{"formula": "dicalcium germanide (Ca2Ge)", "sg": "Pnma, No. 62", "case": "Ga-for-Ge substitution (GaGe)", "xc": "r²SCAN with HSE06 band edges", "transition level above valence band (0/-1) [eV]": 0.24, "transition level below conduction band (0/-1) [eV]": 0.50}
{"formula": "hexagonal lanthanum(III) oxide", "case": "Mg-for-La substitution (MgLa)", "xc": "r²SCAN with HSE06 band edges", "remark": "further charges may be stable", "transition level above valence band (+1/-1) [eV]": 1.20, "transition level below conduction band (+1/-1) [eV]": 4.09}
{"formula": "4H-carborundum", "case": "O–O defect pair (O_i–O_i)", "xc": "r²SCAN", "remark": "O_i–O_i(+2) can rearrange into a lower defect", "transition level above valence band (+2/0) [eV]": 0.12}
{"formula": "magnesium zirconium nitride MgZrN2", "sg": "I41/amd, No. 141", "case": "N self-interstitial (N_i)", "xc": "r²SCAN with HSE06 band edges", "remark": "further charges may be stable", "transition level above valence band (0/-1) [eV]": 1.23, "transition level below conduction band (0/-1) [eV]": 0.36}
{"formula": "inverse spinel Zn2SnO4", "sg": "Imma", "case": "Sn vacancy", "xc": "r²SCAN with HSE06 band edges", "remark": "further charges may be stable", "transition level above valence band (-3/-4) [eV]": 2.66, "transition level below conduction band (-3/-4) [eV]": 0.16}
{"formula": "MgHg3Te4", "sg": "P-43m", "case": "Te vacancy", "xc": "DD-RSH-CAM", "remark": "further charges may be stable", "transition level above valence band (+2/0) [eV]": 0.68, "transition level below conduction band (+2/0) [eV]": 0.33}
{"formula": "CdS", "sg": "P63mc", "case": "Dy on Cd's site, site 2a at 0 0 0", "xc": "r²SCAN+rVV10 with HSE06 band edges", "remark": "4f levels left out", "transition level above valence band (+1/0) [eV]": 2.15, "transition level below conduction band (+1/0) [eV]": 0.03}
{"formula": "bismuth telluride iodide (BiTeI)", "sg": "P21/m, No. 11", "case": "Te-on-I antisite (TeI)", "xc": "DD-RSH-CAM", "remark": "further charges may be stable", "transition level above valence band (0/-1) [eV]": 0.25, "transition level below conduction band (0/-1) [eV]": 1.56}